Simulation summary

[r2SCAN+rVV10 with HSE06 band edges] NbN(10-11) [P-6m2]/MoS₂(0001) [P6₃/mmc] stack (remark: this method failed a lab check: a barrier's change between two metals on one substrate): electron barrier = 0.57 eV, hole barrier = 0.88 eV